Calculated properties

HSE06+D3 gives InGeSe in R-3m a magnetic moment of 0.00 μB/formula unit.
r2SCAN+U predicts that Rb2CoWTe2O12 in C2/m has a total spin moment of 0.00 μB per formula unit.
r2SCAN+rVV10 predicts that CuBeBr3 in P4_2/mnm has a magnetic moment of 0.00 μB per formula unit.
DFT-r2SCAN predicts that CeFe2C2 in Fddd (remark: the magnetic order is undecided) has a magnetic moment of 0.56 μB/formula unit.
r2SCAN+rVV10 gives Cs2KMoF6 in Fm-3m a M_tot of 3.0 μB per formula unit.
DFT-HSE06 gives Co3RuNi4Si4 in Pm (remark: another spin order may be lower) a total spin moment of 5.04 μB/formula unit.
DFT-r2SCAN gives BiIrO4 in P2_1/c (remark: the magnetic order is undecided) a magnetic moment of 0.00 μB/formula unit.
r2SCAN+rVV10 predicts that Ca2YP in P4/nmm has a magnetic moment of 0.51 μB/formula unit.
DFT-r2SCAN predicts that Zr6GeSi in P-4 has a net moment per formula unit of 0.00 μB.
BLYP predicts that anti-NiAs-type CrH has a magnetic moment of 0.00 μB/formula unit.
DFT-r2SCAN gives Sc6MnAl2 in P-62m a magnetic moment of 1.07 μB/formula unit.
DFT-r2SCAN gives Li2Tl in P6/mmm a magnetic moment of 0.00 μB/formula unit.
DFT-PBEsol gives Hf3NbTc2Ge3 in Amm2 a M_tot of 0.00 μB per formula unit.
DFT-r2SCAN gives Ho2PdTl2In6 in P4/mmm (remark: 4f moments left out) a M_tot of 0.00 μB per formula unit.
LDA+U predicts that TiVO4 in Cmmm has a net moment per formula unit of 1.00 μB.
DFT-r2SCAN gives Ti6ZnSb in P-6m2 a total spin moment of 0.00 μB/formula unit.
DFT-r2SCAN gives Zr3MoC4 in R-3m a net magnetic moment of 0.00 μB/formula unit.
r2SCAN+D4 predicts that BOF in Pbca has a net moment per formula unit of 0.00 μB.
r2SCAN+rVV10 gives InGaS3 in Pnnm a total magnetic moment per formula unit of 0.00 μB.
DFT-r2SCAN predicts that Ag3IBr2 in Immm has a net moment per formula unit of 0.00 μB.
BLYP predicts that Pb4FeRuTa2O12 in I4/mmm (remark: another spin order may be lower) has a magnetic moment per formula unit of 5.99 μB.
DFT-r2SCAN gives Tl4Ti3O8 in P-3m1 a total spin moment per formula unit of 0.00 μB.
r2SCAN+SOC gives Co4PdCu in P-6 (remark: another spin order may be lower) a magnetic moment of 7.67 μB per formula unit.
DFT-PBEsol predicts that Co4Pd3Pt2 in C2/m (remark: another spin order may be lower) has a total magnetic moment per formula unit of 9.18 μB.